DFT results

Formula	Method	Remark	Result
amorphous La2O3	r2SCAN+rVV10	a learned potential made the glass	harmonic heat capacity (500 K) 0.363 J/(g K); harmonic heat capacity (600 K) 0.368 J/(g K)
amorphous tantalum lanthanum silicon oxide (Ta0.74La0.19Si0.07O2.275)	r2SCAN+rVV10	a learned potential made the glass	harmonic heat capacity (500 K) 0.362 J/(g K); harmonic heat capacity (600 K) 0.375 J/(g K)
amorphous Al-Zr-O (cation ratio Al:Zr = 92:8)	r2SCAN+rVV10	a learned potential made the glass	harmonic heat capacity (100 K) 0.206 J/(g K); harmonic heat capacity (150 K) 0.368 J/(g K); harmonic heat capacity (200 K) 0.513 J/(g K); harmonic heat capacity (250 K) 0.632 J/(g K); harmonic heat capacity (300 K) 0.726 J/(g K); harmonic heat capacity (400 K) 0.855 J/(g K)
amorphous Si40Al31Hf29 oxynitride with 10% N	r2SCAN+rVV10	a learned potential made the glass	harmonic heat capacity (100 K) 0.165 J/(g K); harmonic heat capacity (150 K) 0.258 J/(g K); harmonic heat capacity (200 K) 0.337 J/(g K); harmonic heat capacity (250 K) 0.401 J/(g K); harmonic heat capacity (300 K) 0.453 J/(g K); harmonic heat capacity (400 K) 0.527 J/(g K)
amorphous SiN0.613 (2.332 g/cm3)	r2SCAN+rVV10	a learned potential made the glass	harmonic heat capacity (500 K) 0.919 J/(g K); harmonic heat capacity (600 K) 0.966 J/(g K)
amorphous Hf31.5Sc3.1O60.8N4.6	r2SCAN+rVV10	a learned potential made the glass	harmonic heat capacity (500 K) 0.327 J/(g K); harmonic heat capacity (600 K) 0.338 J/(g K)
amorphous Cu62Y38	r2SCAN	a learned potential made the glass	harmonic heat capacity (100 K) 0.255 J/(g K); harmonic heat capacity (150 K) 0.297 J/(g K); harmonic heat capacity (200 K) 0.315 J/(g K); harmonic heat capacity (250 K) 0.323 J/(g K); harmonic heat capacity (300 K) 0.328 J/(g K); harmonic heat capacity (400 K) 0.334 J/(g K)
amorphous Si32.4Al9.1O18.7N39.8	r2SCAN+rVV10	a learned potential made the glass	harmonic heat capacity (500 K) 0.968 J/(g K); harmonic heat capacity (600 K) 1.04 J/(g K)
amorphous zinc gallium oxide (Zn0.52Ga0.48O1.24)	r2SCAN+rVV10	a learned potential made the glass	harmonic heat capacity (500 K) 0.575 J/(g K); harmonic heat capacity (600 K) 0.593 J/(g K)
amorphous Se-Sb-Si (30 at.% Sb and 15 at.% Si, balance Se)	r2SCAN+rVV10	a learned potential made the glass	harmonic heat capacity (500 K) 0.288 J/(g K); harmonic heat capacity (600 K) 0.291 J/(g K)
amorphous Nb94Si6 oxide	r2SCAN+rVV10	a learned potential made the glass	harmonic heat capacity (100 K) 0.205 J/(g K); harmonic heat capacity (150 K) 0.309 J/(g K); harmonic heat capacity (200 K) 0.388 J/(g K); harmonic heat capacity (250 K) 0.448 J/(g K); harmonic heat capacity (300 K) 0.493 J/(g K); harmonic heat capacity (400 K) 0.553 J/(g K)
amorphous Hf77Si9Zr9Ta5 oxide	r2SCAN+rVV10	a learned potential made the glass	harmonic heat capacity (100 K) 0.122 J/(g K); harmonic heat capacity (150 K) 0.182 J/(g K); harmonic heat capacity (200 K) 0.230 J/(g K); harmonic heat capacity (250 K) 0.267 J/(g K); harmonic heat capacity (300 K) 0.294 J/(g K); harmonic heat capacity (400 K) 0.330 J/(g K)